Calculated properties

[HSE06 hybrid DFT] neodymium holmium indium telluride Nd₂HoIn₃Te₆ in C2/m, No. 12 (remark: 4f levels left out): computed band gap E_g = 0.14 eV
[r²SCAN+rVV10] Sr₂SbCl in I4₁/amd, No. 141: average Bader volume of Sr = 21.4 Å³, average Bader volume of Sb = 56.6 Å³, average Bader volume of Cl = 36.6 Å³
[r²SCAN+rVV10] BaInGeF in P4/nmm, No. 129: arithmetic mean of the phonon frequencies = 137 1/cm, θ_D (from mean phonon frequency) = 263 K, largest phonon band gap = 7 1/cm, zero-point energy = 25.5 meV per atom, gravimetric heat capacity at constant volume (298 K) = 0.278 J g⁻¹ K⁻¹
[r2SCAN meta-GGA] Tb3CuSnS7 in P63: ab-plane hole mass = 1.0 m_e, effective hole mass along the crystallographic c axis = 2.7 m_e